Simulation summary

Q: What does MS-B86bl give for a Va_O^{×} center (next to 2 Pt and 1 Sn) in a sheet of SnPtO4 (36 atoms/cell)?
A: The ionization potential is 6.99 eV.

Task: estimate the r2SCAN+U result for a rhombohedral GaCr(BO3)2(01-12) slab (space group #148) (top layer a half-occupied layer of B2O2, then 2 O, from the bulk band edges).
Answer: surface ionization potential 8.15 eV

Task: estimate the r2SCAN+U result for the (101) surface of Ba2CrO4 (space group Pnma) (ending in 2 O over Ba, from the bulk band edges).
Answer: surface ionization potential 3.04 eV

Q: What does r2SCAN give for an orthorhombic ordered Sr0.5Ca0.5TiO3(010) slab (space group #26) (top layer 2 O, then O, from the bulk band edges)?
A: The surface ionization potential is 6.33 eV.

Task: estimate the r2SCAN+rVV10 result for a tetragonal ordered Mg0.25Hg0.5Cd0.25Se(102) slab (space group #121) (top layer MgHg2CdSe4, then MgHg2CdSe4, from the bulk band edges).
Answer: surface ionization potential 5.89 eV

Q: What does HSE06 give for the (10-10) surface of trigonal Na2TiF6 (disodium hexafluorotitanate) (space group #150) (top layer F, then F, from the bulk band edges)?
A: The surface ionization potential is 11.07 eV.

Q: What does HSE06 give for an orthorhombic YMoB4(010) slab (space group #55) (top layer B, then B and Y, from the bulk band edges)?
A: The surface ionization potential is 4.59 eV.

Task: estimate the r2SCAN+rVV10 result for a tetragonal CdIn2GeAs4(110) slab (space group #121) (top layer As, then 2 In, from the bulk band edges).
Answer: surface ionization potential 5.00 eV

Q: What does HSE06 give for the (110) surface of AgPb4O4Cl (space group P4/n) (ending in Pb over O, from the bulk band edges)?
A: The surface ionization potential is 5.17 eV.

Q: What does PBEsol give for a thin (001)-oriented layer of PbCl2 (plumbous chloride) (≈9 Å thick, Cl → F substitution at the outermost Cl sites)?
A: The ionization potential is 6.42 eV.

Q: What does SOGGA give for the (100) surface of BeAg2SnTe4 (space group I-42m) (9.1 Å film)?
A: The surface ionization potential is 4.73 eV.

Task: estimate the r2SCAN+rVV10 result for a tetragonal Ag2MgSiTe4(001) slab (space group #121) (top layer a half-occupied layer of Ag, then 2 Te, from the bulk band edges).
Answer: surface ionization potential 4.88 eV